Calculations on YBi$_2$MnO$_6$ in No. 1 with r2SCAN+U yield an effective density of states for holes at room temperature of 6.9e+19 per cm³, an energy offset ΔE to the next same-spin valence band of 0.27 eV and an energy separation between the spin-up and spin-down valence-band maxima of 0.50 eV. With r²SCAN, we obtain for V$_4$ZnAlN$_2$ in No. 187 a net magnetic moment μ of 0.0 μB per atom. With LDA, we obtain for Cu₂HgSnTe₄ in I4̄2m a volume per atom of 29 Å^3/atom. Calculations on free carriers (electrons) in SrP in No. 189 with HSE06 with spin–orbit coupling yield a Seebeck coefficient (1e+18 cm⁻³ doping, 300 K) of -399 μV/K, a Seebeck coefficient (1e+19 cm⁻³ doping, 300 K) of -210 μV/K, a Seebeck coefficient (1e+20 cm⁻³ doping, 300 K) of -76 μV/K and a Seebeck coefficient (1e+21 cm⁻³ doping, 300 K) of -46 μV/K. Calculations on Zr$_6$Sn$_2$Si in No. 189 with r²SCAN yield a C$_{11}$ of 213 GPa, a C$_{12}$ of 75.0 GPa, a C$_{13}$ of 82.1 GPa, a C$_{33}$ of 165 GPa and a C$_{44}$ of 76.3 GPa. Calculations on YFeNi$_2$ in No. 166 with r²SCAN yield a local magnetic moment on Ni of 0.54 Bohr magnetons. Calculations on tetragonal Mn$_2$Au(001)/trigonal SnSe$_2$(0001) with r2SCAN+rVV10 (remark: this method failed a lab check: work of separation) yield an ideal work of separation (W$_{sep}$) of 2.83 J/m2. With r²SCAN, we obtain for BaMn$_2$Al$_9$ in No. 191 an elastic shear modulus of 54.4 GPa, a tensile modulus of 130 GPa, a Poisson's ratio σ of 0.20, a ρ of 3.61 g cm⁻³, a bulk modulus B of 71.5 GPa and an elastic anisotropy index Aᵁ of 0.16. Calculations on Ti$_4$Mn in No. 87 with r²SCAN yield a Ti–Mn nearest-neighbor distance of 2.54 Å. With HSE06 with spin–orbit coupling, we obtain for electrons in Sr4Al6O12Se in I-43m a Seebeck coefficient (1e+18 cm⁻³ doping, 900 K) of -523 μV/K, a Seebeck coefficient (1e+19 cm⁻³ doping, 900 K) of -327 μV/K and a Seebeck coefficient (1e+20 cm⁻³ doping, 900 K) of -147 μV/K. Calculations on P substituting for Si in Cu$_2$BeSiSe$_4$ in No. 121 with HSE yield an E(1+/0) - E$_{VBM}$ of 0.61 eV, an E$_{CBM}$ - E(1+/0) of 1.09 eV, an E(0/1-) - E$_{VBM}$ of 0.91 eV and an E$_{CBM}$ - E(0/1-) of 0.79 eV. With GGA-PBEsol, we obtain for Li$_2$AgCl in No. 63 a formation energy per atom of -0.9 eV per atom. Calculations on Zr$_3$SiO in No. 63 with r²SCAN yield an elastic shear modulus of 92.8 GPa, a tensile modulus of 234 GPa, a Poisson's ratio σ of 0.26, a ρ of 6.40 g cm⁻³, a bulk modulus B of 161 GPa and an elastic anisotropy index Aᵁ of 0.40. With r²SCAN, we obtain for Ca$_2$BiInO$_6$ in No. 148 an average on-site harmonic force constant for calcium of 117 N/m, an average on-site harmonic force constant for bismuth of 489 N/m, an average on-site harmonic force constant for indium of 258 N/m and an average on-site harmonic force constant for oxygen of 164 N/m. Calculations on a vacant S site in ZnBe$_2$S$_3$ in No. 43 (site 16b at 0.02 0.42 0.62) with DD-RSH-CAM yield an E(2+/0) - E$_{VBM}$ of 2.05 eV, an E$_{CBM}$ - E(2+/0) of 2.63 eV, an E(0/1-) - E$_{VBM}$ of 4.31 eV, an E$_{CBM}$ - E(0/1-) of 0.38 eV, an E(1-/2-) - E$_{VBM}$ of 4.49 eV and an E$_{CBM}$ - E(1-/2-) of 0.20 eV. With r²SCAN, we obtain for V$_2$Pd$_4$Pt$_3$ in No. 12 (remark: metallic, and in good metals electrons carry most of the heat) a ratio of bulk to shear moduli (K/G) of 2.43, a longitudinal sound velocity v$_L$ of 4.79 km s⁻¹, a transverse wave speed c$_T$ of 2.47 km s⁻¹, a mean acoustic wave velocity of 2.77 km s⁻¹, a Debye temperature (Θ$_D$) of 337 K and a minimum lattice thermal conductivity κ$_{min}$ of 0.91 W/m-K.